Computed values

[HSE06] Ru6CuIr2Co6 (Cm) (remark: not the ground state): net magnetic moment per formula unit = 19.66 μB
[HSE06] VBr2Cl (Ama2) (remark: another spin order may be lower): net magnetic moment per formula unit = 2.0 μB
[LDA] VC (P-6m2): net magnetic moment per formula unit = 0.00 μB
[HSE06] Pb2MnO2Cl2 (I4/mmm) (remark: another spin order may be lower): net magnetic moment per formula unit = 4.97 μB
[r²SCAN+rVV10] Ag2ZnCl6 (P1): net magnetic moment per formula unit = 0.00 μB
[r²SCAN+rVV10] Ba7BiSe5 (Cmcm): net magnetic moment per formula unit = 0.98 μB
[r²SCAN0] Ca8Pt7GeF48 (R-3): net magnetic moment per formula unit = 0.00 μB
[r²SCAN+rVV10] BiIrSe (Pmn21): net magnetic moment per formula unit = 0.00 μB
[r²SCAN] CaLa(O2)2F (Pnma): net magnetic moment per formula unit = 0.00 μB
[HSEsol] Mg2P2Se6 (R-3): net magnetic moment per formula unit = 0.00 μB
[MS1] NbVMo2F12 (I4/mmm) (remark: not the ground state): net magnetic moment per formula unit = 7.48 μB
[HSEsol] MgS2 (Pnnm): net magnetic moment per formula unit = 0.00 μB
[r²SCAN] Ba2Cr2OSe2F2 (I4/mmm): net magnetic moment per formula unit = 0.00 μB
[HSE06] NaBiNiWO6 (R3): net magnetic moment per formula unit = 0.00 μB
[r²SCAN] Ni5Al3Si7 (Cmmm): net magnetic moment per formula unit = 0.00 μB
[r²SCAN+rVV10] rubidium tetrathiophosphate (Rb3PS4) (Pnma): net magnetic moment per formula unit = 0.00 μB
[SCAN] TiVS4 (P-3m1) (remark: another spin order may be lower): net magnetic moment per formula unit = 0.97 μB
[r²SCAN] Sc2Nb3Si4 (Pnma): net magnetic moment per formula unit = 0.00 μB
[r²SCAN] dicobalt germanide (Co2Ge) (P-3m1): net magnetic moment per formula unit = 2.4 μB
[r²SCANh] LiZn2Ga5P8H4 (I-4m2): net magnetic moment per formula unit = 0.00 μB
[HSE06] Li2CuN (Pbcm): net magnetic moment per formula unit = 0.00 μB
[r²SCAN+rVV10] hafnium(IV) oxide (HfO2) (Pbcn): net magnetic moment per formula unit = 0.00 μB
[r²SCAN] Ac2Si2Se7 (P21/c): net magnetic moment per formula unit = 0.00 μB
[r²SCAN+U] Nd2CoAlO6 (R-3) (remark: 4f moments left out): net magnetic moment per formula unit = 0.00 μB
[r²SCAN] Ag6Al2GeO6 (P-31m): net magnetic moment per formula unit = 0.00 μB
[r²SCAN] Mn3Pd7 (C2/m): net magnetic moment per formula unit = 0.00 μB
[r²SCAN] Pd5Pt2 (C2/m): net magnetic moment per formula unit = 2.88 μB
[r²SCAN] GdNiSi (P-6m2): net magnetic moment per formula unit = 7.4 μB
[LDA] Zr4Co3Ga (P4/mmm): net magnetic moment per formula unit = 0.00 μB
[r²SCAN] Ho3S2 (R-3m) (remark: 4f moments left out): net magnetic moment per formula unit = 1.03 μB
[r²SCAN+rVV10] Rh2Al2Bi (I4/mmm): net magnetic moment per formula unit = 0.00 μB
[r²SCAN+U] alpha-Sr2V2O7 (P-1): net magnetic moment per formula unit = 0.00 μB